Al2CO in P-4m2 by DFT-r2SCAN -> conventional cell volume (4 atoms) 44.26 Å³, volume per atom 11.07 Å³